DFT results

With r²SCAN+U+rVV10, we obtain for Cl7 Mn2 Rb3 (I4/mmm, no. 139) an energy above hull of 0.0 meV/atom and a density of 3.10 g/cm³. When it is measured, the density is 3.06 g/cm³ (Sr3Ti2O7 type, X-ray density).
With r²SCAN+rVV10 with HSE06 band edges, we obtain for Al_Sn in Cd1 Cu2 Sn1 Te4 (I-42m, no. 121) (at the defect's most favorable μ limit) a formation energy with Fermi level in mid gap of 0.07 eV.
Calculations on Ca1 O5 Pt2 (Cmcm, no. 63) with HSE06 yield an energy of formation of -1.13 eV/atom.
Calculations on Ta4Nb3 (R-3m) with r²SCAN+D4 yield a bulk modulus of 193 GPa.
Calculations on Ga3 Ge2 O14 Pb3 Sb1 (P321, no. 150) with r2SCAN yield an electrons per atom (filled shells, Sb 5s) of 0.7, a band centre from the valence band top (filled shells, Sb 5s) of -8.24 eV, an electrons per atom (filled shells, Sb 5p) of 1.0, a band centre from the valence band top (filled shells, Sb 5p) of -4.78 eV, an electrons per atom (filled shells, O 2p) of 5.0 and a band centre from the valence band top (filled shells, O 2p) of -2.67 eV.
Calculations on Bi2Se3 (R-3c) with r²SCAN+rVV10 yield an energy of formation of -0.36 eV/atom. Experiment gives Bi2Se3 (R-3m) a formation enthalpy of -0.2901 eV/atom.
With r²SCAN+rVV10, we obtain for the (001) surface of InGaSb2 (I-42d) (ending in half a plane of Sb over InGa, from the bulk band edges) a surface ionization energy of 4.68 eV.
With r²SCAN+U+rVV10, we obtain for Cl2 Co2 O3 Te1 (P2_1/m, no. 11) (T = 300 K) a cubic forces at classical thermal displacements percent of harmonic of 17, a four phonon percent of heat carrying phonons scattering of 11 and a tunnelling percent of conductivity of 9.
With r2SCAN, we obtain for Fe2 V1 Zn1 (P4/mmm, no. 123) a mean interband ε2 from 800 to 2500 nm of 36.
With r2SCAN, we obtain for Cu3 Sb4 Sc3 (I-43d, no. 220) a nearest neighbours (Cu–Sb) of 2.58 Å and a nearest neighbours (Sc–Cu) of 2.84 Å.
With r²SCAN+U+rVV10, we obtain for Rb3CrCl6 (R-3c) a magnetisation of 0.11 T.
Calculations on Se6 Ta2 Ti1 (C2/m, no. 12) with r²SCAN+rVV10 yield a quadrupole coupling size (Ta) of 1253 MHz and a highest NQR line (Ta) of 268 MHz.
Calculations on ZrAl3-type MnPd3 with PBEsol (remark: not the ground state) yield a net moment of 1.14 μB/atom.
With r2SCAN, we obtain for Mg4 Pt15 Zn1 (P4/mmm, no. 123) an interband ε2 (0.5 eV) of 38, an interband ε2 (0.75 eV) of 32, an interband ε2 (1 eV) of 38, an interband ε2 (1.25 eV) of 37, an interband ε2 (1.5 eV) of 32 and an interband ε2 (2 eV) of 24.
With HSE06 + SOC, we obtain for p-type conduction in Ca4 N1 P1 Se1 (Cmcm, no. 63) a Seebeck coefficient at 300 K (doping 1e+18 per cm³) of 449 μV/K, a Seebeck coefficient at 300 K (doping 1e+19 per cm³) of 263 μV/K, a Seebeck coefficient at 300 K (doping 1e+20 per cm³) of 115 μV/K and a Seebeck coefficient at 300 K (doping 1e+21 per cm³) of 42 μV/K.
Calculations on Ac1 Np1 O6 Tm1 (P-31c, no. 163) with r2SCAN yield an electron mass (in the ab plane) of 28 m_e and an electron mass (along c) of 44 m_e.
With r2SCAN, we obtain for Al2 Fe2 Ir2 Ti1 Zr1 (P-4m2, no. 115) an energy of formation of -0.70 eV/atom.
With r2SCAN, we obtain for Mg1 O6 Pt1 Te1 (P4_2nm, no. 102) a mean phonon frequency (Mg) of 357 cm-1, a mean phonon frequency (Pt) of 205 cm-1, a mean phonon frequency (Te) of 254 cm-1 and a mean phonon frequency (O) of 491 cm-1.
Calculations on MgMoO4·H2O (P-1, no. 2) with r2SCAN yield a rms displacement at 298 K (O, a) of 0.115 Å, a rms displacement at 298 K (O, b) of 0.109 Å, a rms displacement at 298 K (O, c) of 0.127 Å, a rms displacement at 298 K (H, a) of 0.158 Å, a rms displacement at 298 K (H, b) of 0.161 Å and a rms displacement at 298 K (H, c) of 0.264 Å.
With HISS, we obtain for the (010) face of antipolar orthorhombic ZrO2 (film 10.0 angstroms in thickness) a calculated band gap of 5.89 eV. As measured, bulk ZrO2 (phase not stated) has a band gap of 5.7 eV (approximate).
Calculations on Bi1 Cu1 S3 Sr1 (Cmcm, no. 63) with r2SCAN yield a gap slope with pressure of 70.5 meV/GPa, a calculated gap slope with log volume of -3.88 eV, a calculated least direct gap slope with log volume of -3.79 eV and a hydrostatic bulk modulus of 55.0 GPa.
With r2SCAN, we obtain for Mg1 Pt2 Sc2 Y1 (P-3m1, no. 164) an interband ε2 (3 eV) of 9.0 and an interband ε2 (5 eV) of 7.7.
With r²SCAN, for one domain at 0 K, we obtain for Gd5 O12 Y3 (I2_12_12_1, no. 24) a size of the longitudinal piezoelectric coefficient d along c of 0.0 pC/N.
With HSE06 + SOC, we obtain for p-type conduction in Al1 F6 In1 Mg1 (P312, no. 149) a Seebeck coefficient at 300 K (doping 1e+18 per cm³) of 619 μV/K, a Seebeck coefficient at 300 K (doping 1e+19 per cm³) of 422 μV/K, a Seebeck coefficient at 300 K (doping 1e+20 per cm³) of 231 μV/K and a Seebeck coefficient at 300 K (doping 1e+21 per cm³) of 85 μV/K.